First-principles data

Compound; Symmetry; Method; Result
strontium tin vanadium oxide (SrSnV2O8); C2/c, no. 15; r²SCAN; "electrons per atom (filled shells, O 2p) 4.9; band centre from the valence band top (filled shells, O 2p) -1.81 eV"
LaRh2Zn3; P6/mmm; r²SCAN; "electrons per atom (filled shells, La 5d) 2.4; band centre from the Fermi level (filled shells, La 5d) -2.53 eV; electrons per atom (filled shells, La 4f) 0.2; band centre from the Fermi level (filled shells, La 4f) -1.88 eV; electrons per atom (filled shells, Rh 4d) 8.7; band centre from the Fermi level (filled shells, Rh 4d) -2.12 eV"
lanthanum nickel platinum germanide (La2Ni4PtGe3); P-4m2, no. 115; r²SCAN; "electrons per atom (filled shells, La 5d) 2.2; band centre from the Fermi level (filled shells, La 5d) -2.87 eV; electrons per atom (filled shells, La 4f) 0.2; band centre from the Fermi level (filled shells, La 4f) -1.97 eV; electrons per atom (filled shells, Ni 3d) 8.9; band centre from the Fermi level (filled shells, Ni 3d) -1.87 eV"
LuAlCO; P63mc; r²SCAN; "electrons per atom (filled shells, C 2p) 3.7; band centre from the valence band top (filled shells, C 2p) -2.07 eV; electrons per atom (filled shells, O 2p) 5.0; band centre from the valence band top (filled shells, O 2p) -5.09 eV"
AuLaOSe; Cmme, no. 67; r²SCAN; "electrons per atom (filled shells, La 5d) 1.2; band centre from the valence band top (filled shells, La 5d) -3.92 eV; electrons per atom (filled shells, La 4f) 0.2; band centre from the valence band top (filled shells, La 4f) -3.11 eV; electrons per atom (filled shells, Au 5d) 9.6; band centre from the valence band top (filled shells, Au 5d) -3.95 eV"
Ce4CNH2; P2/m, no. 10; r²SCAN; "electrons per atom (filled shells, N 2p) 3.8; band centre from the Fermi level (filled shells, N 2p) -3.34 eV; electrons per atom (filled shells, H 1s) 1.2; band centre from the Fermi level (filled shells, H 1s) -4.85 eV"
sodium rhodium phosphide (Na2RhP2); P4/mbm, no. 127; r²SCAN; "electrons per atom (filled shells, Rh 4d) 8.4; band centre from the Fermi level (filled shells, Rh 4d) -2.80 eV; electrons per atom (filled shells, P 3p) 3.8; band centre from the Fermi level (filled shells, P 3p) -3.79 eV"
Eu2SiO4; Pnma; r²SCAN; "electrons per atom (filled shells, O 2p) 5.0; band centre from the valence band top (filled shells, O 2p) -6.57 eV"